Simulation summary

r2SCAN+rVV10 with HSE06 band edges predicts that V_H in HTeO3 (space group Pna2_1) (4a site (0.25, 0.39, 0.2), in equilibrium with the host's decomposition products) (remark: From another starting structure this defect rearranged the whole cell, so a lower form exists, its energies are upper limits, and its levels may be wrong) has a defect formation energy ΔHD,q (q = +1, EF = EV) of 1.09 eV, a defect formation energy ΔHD,q (q = 0, EF = EV) of 1.65 eV and a defect formation energy ΔHD,q (q = -1, EF = EV) of 2.65 eV.
DFT (r2SCAN) predicts that Pd2CuGa6 (space group P-3m1) has a bulk modulus B0 of 105 GPa.